Computed values

Calculations on Y3Au2Ga in P4/mmm with mBEEF yield a conventional cell volume (6 atoms) of 138.2 Å³ and a volume per atom of 23.03 Å³. Calculations on rutile germanium oxide with GGA-PBE yield a conventional cell volume (6 atoms) of 58.52 Å³. With LDA, we obtain for MgIr2In in P4/mmm a conventional cell volume of 61.26 Å³, a number of formula units Z of 1 and a volume per atom of 15.31 Å³. With r²SCAN, we obtain for Nb2C in P-3m1 a conventional cell volume (3 atoms) of 42.37 Å³. With PET-OMAD-S (machine-learned potential), we obtain for In3Al2N4Sb in Cm a conventional cell volume (Z = 2) of 320.7 Å³. With r²SCAN, we obtain for CdScIO6 in P-31c a conventional cell volume (Z = 2) of 229.9 Å³ and a volume per atom of 12.77 Å³. With SevenNet-0 (machine-learned potential), we obtain for InAlO3 in C2/m a conventional cell volume of 227.0 Å³ and a number of formula units Z of 4. With GGA-PBEsol, we obtain for TiRu2 in P-6m2 a conventional cell volume of 84.41 Å³, a number of atoms in the cell of 6 and a volume per atom of 14.07 Å³. With r²SCAN+D3(BJ), we obtain for In3Ga2P2Sb3 in C2 a conventional cell volume of 562.8 Å³ and a number of atoms in the cell of 20. Calculations on K2Ba5Nb8O26 in C2/m with r²SCAN yield a conventional cell volume of 1296 Å³ and a number of atoms in the cell of 82. Calculations on Cu2AsCl in P3m1 with r²SCAN+D3(BJ) yield a conventional cell volume (4 atoms) of 66.80 Å³. With r²SCAN, we obtain for niobium digermanide in Pnma a conventional cell volume of 204.1 Å³ and a number of atoms in the cell of 12. With GGA-PBEsol, we obtain for Pt2Cu2Ga in R-3m a conventional cell volume (hexagonal axes) of 205.0 Å³ and a number of formula units Z of 3. Calculations on Al3P2As in I-4m2 with PET-OMAD-S (machine-learned potential) yield a conventional cell volume (Z = 2) of 254.8 Å³. With GGA-PBEsol, we obtain for Sn5Ge4C3 in Cm a conventional cell volume of 485.6 Å³, a number of atoms in the cell of 24 and a volume per atom of 20.24 Å³. Calculations on CsRbCdCa2O4 in Cm with r²SCAN yield a conventional cell volume (Z = 2) of 359.3 Å³ and a volume per atom of 19.96 Å³. With r²SCAN+rVV10, we obtain for CuMgMnPtSe4 in P-3m1 a conventional cell volume (80 atoms) of 1538 Å³. With GGA-PBE, we obtain for Th2CN in R-3m a conventional cell volume (hexagonal axes, Z = 3) of 220.8 Å³ and a volume per atom of 18.40 Å³. With vdW-DF3-opt1, we obtain for Hg3MgSe4 in R3m a conventional cell volume (hexagonal axes) of 685.3 Å³, a number of formula units Z of 3 and a volume per atom of 28.55 Å³. With r²SCAN+rVV10, we obtain for Ag2AlGaS4 in I-4 a conventional cell volume of 336.8 Å³ and a number of atoms in the cell of 16. Calculations on aluminium oxide in Pnma with SevenNet-0+D3(BJ) (machine-learned potential) yield a conventional cell volume of 209.4 Å³, a number of atoms in the cell of 20 and a volume per atom of 10.47 Å³. With GGA-PBEsol, we obtain for Ni3Cu2Al3 in P-1 a conventional cell volume of 188.4 Å³ and a number of atoms in the cell of 16. With Stillinger-Weber (force field), we obtain for Cd3Zn2Te5 in R3m a conventional cell volume (hexagonal axes) of 947.2 Å³ and a number of atoms in the cell of 30. Calculations on AuCuSn2 in P3m1 with GGA-PBE yield a conventional cell volume (Z = 3) of 257.5 Å³. With TM, we obtain for Sc6GaSi in P-6m2 a conventional cell volume (8 atoms) of 160.7 Å³. Calculations on Li3Au3PAs in P3m1 with GGA-PBEsol yield a conventional cell volume (8 atoms) of 130.8 Å³ and a volume per atom of 16.35 Å³. With r²SCAN, we obtain for HfFeCu2 in R3m a conventional cell volume (hexagonal axes) of 496.4 Å³ and a number of formula units Z of 9. With SevenNet-0 (machine-learned potential), we obtain for ZrSi3Ge4 in P3m1 a conventional cell volume of 367.8 Å³ and a number of formula units Z of 2. With r²SCAN+rVV10, we obtain for FeF4 in Cmmm (remark: not the ground state) a conventional cell volume of 120.8 Å³, a number of formula units Z of 2 and a volume per atom of 12.08 Å³. With PET-OMat-S (machine-learned potential), we obtain for Nb6GaSn in Pm-3 a conventional cell volume (Z = 1) of 145.9 Å³ and a volume per atom of 18.24 Å³. Calculations on Mg2Y6Ga3Si in I4mm with GGA-PBEsol yield a conventional cell volume (Z = 2) of 554.6 Å³. With HSE06, we obtain for Zr2C in P-3m1 a conventional cell volume (Z = 1) of 51.93 Å³ and a volume per atom of 17.31 Å³.